hexagonal SrNiO₃ (space group P6₃/mmc, hexagonal) was studied in r2SCAN+U + spin-orbit coupling, where its σ_aa/τ at zero doping and T = 900 K equals 0.00022 ×10¹⁸ per Ω m s and its relaxation-time-normalized electrical conductivity of the undoped crystal parallel to the c axis at 900 K equals 0.00026 ×10¹⁸ per Ω m s.
Within r2SCAN with HSE06 band edges, the V_Ta defect in Li₂TaNbO₆ (space group R3, rhombohedral) is found to have a number of unpaired electrons in the +3 charge state of 0.00, a number of unpaired electrons in the +2 charge state of 1, a number of unpaired electrons in the +1 charge state of 0.00, a number of unpaired electrons in the 0 charge state of 1 and a number of unpaired electrons in the -5 charge state of 0.00.